| crystal | space group | functional | result |
|---|---|---|---|
| YBO2S | No. 36 | AM05 | volume of the unit cell (Z = 4) 365.5 Å³ |
| RuNiCu4 | No. 123 | HSEsol+SOC | volume of the unit cell (6 atoms) 69.03 Å³ |
| Ga4NAs2Sb | No. 160 | GGA-PBEsol | conventional cell volume (hexagonal axes, 24 atoms) 506.8 Å³ |
| beta-NaCaAlF6 | - | r2SCAN meta-GGA | unit cell volume 347.8 Å³; number of formula units Z 3 |
| LiBaPaTe3 | P21/m | r²SCAN+rVV10 | cell volume V 399.4 Å³; number of formula units Z 2 |
| rock-salt HfN | - | r²SCAN+rVV10 | unit cell volume (8 atoms) 91.42 Å³ |
| Ba2SrCa | No. 99 | PET-OMat-S (machine-learned potential) | cell volume V 222.0 Å³; number of atoms in the cell 4 |
| Ti2PtSiGe | No. 87 | HSE06 hybrid DFT | unit cell volume 601.4 Å³; number of formula units Z 8 |
| Cd2SPo | No. 122 | r2SCAN meta-GGA | cell volume (Z = 4) 499.4 Å³ |
| Mn2VAl | No. 225 | r2SCAN meta-GGA | cell volume (Z = 4) 221.9 Å³ |
| Ti5Rh4Pd | No. 123 | r2SCAN meta-GGA | cell volume V 149.0 Å³; number of formula units Z 1 |
| HfNb2Au9 | P-3m1 | r2SCAN meta-GGA | unit cell volume 216.5 Å³; number of formula units Z 1 |
| In2PSb | No. 156 | GGA-PBEsol | unit-cell volume 119.3 Å³; number of atoms in the cell 4 |
| V4FeAl2O | No. 164 | r2SCAN meta-GGA | conventional cell volume (Z = 1) 96.64 Å³ |
| CsRb2SbF6 | No. 146 | mBEEF | conventional cell volume (hexagonal axes, Z = 3) 667.6 Å³ |
| TiHf2NbSe8 | No. 35 | optB88-vdW | unit cell volume (Z = 2) 600.8 Å³; volume per atom 25.03 Å³ |
| CaSnO3 | R-3 | HSE06 hybrid DFT | conventional cell volume (hexagonal axes, 30 atoms) 402.4 Å³ |
| KTiO2 | No. 166 | r2SCAN meta-GGA | conventional cell volume (hexagonal axes) 150.8 Å³; number of formula units Z 3 |
| WNiSi | No. 63 | r2SCAN meta-GGA | unit cell volume (Z = 8) 290.9 Å³; volume per atom 12.12 Å³ |
| L10 TiGa | - | r²SCAN+rVV10 | unit cell volume (Z = 1) 30.58 Å³ |
| 3R graphite (C) | - | DFT-LDA | unit cell volume (hexagonal axes) 51.58 Å³; number of atoms in the cell 6 |
| NbMoCSi | No. 25 | GGA-PBEsol | unit cell volume (4 atoms) 53.23 Å³ |
| ScAu2 | I4/mmm | DFT-LDA | unit cell volume (6 atoms) 103.9 Å³ |
| Cs15Ca16CrI16Br32 | Cm | r²SCAN0 | volume of the conventional unit cell (Z = 2) 6312 Å³; volume per atom 39.45 Å³ |